| Crystal | Symmetry | Case | Functional | Remark | Energy of defect formation with the Fermi level at the gap centre [eV] |
|---|---|---|---|---|---|
| CaO2 | C2/c | Ca vacancy, in equilibrium with the phases into which the crystal would decompose | r²SCAN with HSE06 band edges | further charges may be stable | -0.21 |
| ICl3 (iodine(III) chloride) | P2_1/c | selenium on the chlorine site, 4e site (0.29, 0.08, 0.32), in equilibrium with the decomposition products of the host | r²SCAN+rVV10 with HSE06 band edges | - | 3.29 |
| AgZn3InS5 | P1 | indium vacancy, 1a site, fractional coordinates 0.5, 0.74, 0.2, growth limit where the defect forms most readily | r²SCAN with HSE06 band edges | further charges may be stable | 2.20 |
| AgGaSiS4 | I-4 | nitrogen on the sulfur site, Δμ at the growth limit of lowest defect ΔH_f | r²SCAN with HSE06 band edges | further charges may be stable | 2.06 |
| AlSiSe3 | P-31m | Sb on Se's site, in the growth that favours it most | r²SCAN+rVV10 with HSE06 band edges | - | 1.65 |
| CaAgBi | P6_3mc | chromium on the calcium site, Δμ at the growth limit of lowest defect ΔH_f | r²SCAN+rVV10 with HSE06 band edges | further charges may be stable | 0.94 |
| Rb2BaCr2O8 | R-3m | O vacancy, site 6c at 0 0 0.33, in the growth that favours it most | r²SCAN with HSE06 band edges | further charges may be stable | -0.16 |
| AlGeP | P3m1 | germanium vacancy, 1c (2/3, 1/3, 0.65), at the chemical potentials most favorable to the defect | r²SCAN with HSE06 band edges | further charges may be stable | 2.20 |
| Sr2TeF2 | I4/mmm | europium on the strontium site, Δμ at the growth limit of lowest defect ΔH_f | r²SCAN with HSE06 band edges | - | 0.11 |
| AgGeSiP3 | Cm | phosphorus-on-germanium antisite defect, Δμ at the growth limit of lowest defect ΔH_f | r²SCAN with HSE06 band edges | - | 1.18 |
| Sr2Bi2O7 | Imma | strontium vacancy, Wyckoff position 4c at (0.25, 0.25, 0.25), chemical potentials set by the host's decomposition phases | r²SCAN with HSE06 band edges | - | 3.54 |
| KTP-type RTP | - | native rubidium interstitial, Δμ at the growth limit of lowest defect ΔH_f | r²SCAN with HSE06 band edges | further charges may be stable | -0.38 |
| CaAg2SiSe4 | I222 | selenium vacancy, Δμ at the growth limit of lowest defect ΔH_f | r²SCAN+rVV10 with HSE06 band edges | further charges may be stable | 1.21 |
| brannerite cadmium metavanadate | - | native cadmium interstitial, Δμ at the growth limit of lowest defect ΔH_f | r²SCAN with HSE06 band edges | further charges may be stable | 1.68 |
| InAl2Sb3 | Cc | tin on the indium site, Δμ at the growth limit of lowest defect ΔH_f | r²SCAN+rVV10 with HSE06 band edges | - | 0.49 |
| Ga7BN8 | Cm | oxygen on the nitrogen site, 4b site (0.08, 0.28, 0.53), under growth conditions most favorable to the defect | r²SCAN with HSE06 band edges | further charges may be stable | -0.85 |
| BiScO4 | Cmmm | chlorine on the oxygen site, Wyckoff position 4g (0.31, 0, 0), in equilibrium with the host's decomposition products | r²SCAN with HSE06 band edges | further charges may be stable | 2.44 |
| NaBaP3O9 | P2_12_12_1 | fluorine on the oxygen site, 4a site, fractional coordinates 0.01, 0.06, 0.93, growth limit where the defect forms most readily | r²SCAN with HSE06 band edges | - | 0.88 |
| defect chalcopyrite HgAl2Se4 | I-4 | Se on Al's site, site 2b at 0 0 0.5, in the growth that favours it most | r²SCAN with HSE06 band edges | further charges may be stable | 1.60 |
| Na14Mg2Te9 | P-3 | sodium vacancy, 2c site (0, 0, 0.25), most favorable growth conditions for this defect | r²SCAN+rVV10 with HSE06 band edges | further charges may be stable | 0.44 |
| Sr2GaSiP | P2_1/m | chromium on the gallium site, Δμ at the growth limit of lowest defect ΔH_f | r²SCAN+rVV10 with HSE06 band edges | - | 1.28 |
| MgCd2ZnTe4 | I-4 | Li on Zn's site, in the growth that favours it most | r²SCAN+rVV10 with HSE06 band edges | - | 0.13 |
| Li3AlN2 (lithium aluminum nitride) | Ia-3 | nitrogen vacancy, 8a site, fractional coordinates 0, 0, 0, growth limit where the defect forms most readily | r²SCAN with HSE06 band edges | - | 1.08 |
| YSi3N5 | P212121 | Zr on Y's site, in the growth that favours it most | r²SCAN with HSE06 band edges | - | 1.55 |
| ZnSiAsP | I2_12_12_1 | carbon on the phosphorus site, Δμ at the growth limit of lowest defect ΔH_f | r²SCAN with HSE06 band edges | - | 1.68 |
| ZnGa4As4S | R3m | S vacancy, in the growth that favours it most | r²SCAN with HSE06 band edges | - | 1.43 |
| Ag10Si4O13 | P-1 | silver vacancy, 2i, frac. coords. 0.21 0.17 0.56, atomic μ fixed by the host's decomposition phases | r²SCAN with HSE06 band edges | further charges may be stable | 0.63 |
| HgBeS2 | I-42d | native sulfur interstitial, Δμ at the growth limit of lowest defect ΔH_f | r²SCAN with HSE06 band edges | - | 2.25 |
| ZnInAlO4 | Cmcm | zinc-on-indium antisite defect, Δμ at the growth limit of lowest defect ΔH_f | r²SCAN with HSE06 band edges | further charges may be stable | 1.07 |
| Cd3SiO5 (cadmium oxyorthosilicate) | P4/nmm | indium on the cadmium site, 2c site (0.25, 0.25, 0.46), most favorable growth conditions for this defect | r²SCAN with HSE06 band edges | further charges may be stable | -1.31 |
| Ca2Pt3O8 | R-3m | fluorine on the oxygen site, Wyckoff position 18h (0.15, 0.85, 0.24), chemical potentials set by the host's decomposition phases | r²SCAN with HSE06 band edges | - | 2.27 |
| NiAs-type BaO | P63/mmc | O vacancy, in the growth that favours it most | r²SCAN with HSE06 band edges | further charges may be stable | -0.90 |